Within r2SCAN, a self-trapped hole (STH) in Y₃CuGeS₇ [P6₃] is found to have a trapping energy E_trap of 0.10 eV, an energy level above the valence band maximum of 0.42 eV and an energy cost of the lattice distortion of 0.32 eV. Within r2SCAN+rVV10, a self-trapped hole (STH) in Be₂Te₇Cl₆ [Pnnm] (remark: no self-trapped carrier was found) is found to have a trapping energy E_trap of 0.00 eV.